Simulation summary

## BaPtGe (P213, cubic)
r2SCAN results
total magnetic moment: 0.00 μB per formula unit

## CrNiSe2 (P-31m, trigonal)
BLYP results
remark: not the ground state
total magnetic moment: 2.76 μB per formula unit

## orthorhombic Bi2Se3 (Pnma)
r²SCAN+rVV10 results
total magnetic moment: 0.00 μB per formula unit

## BiNb7Mo4O32 (P1, triclinic)
HSE06 results
total magnetic moment: 0.00 μB per formula unit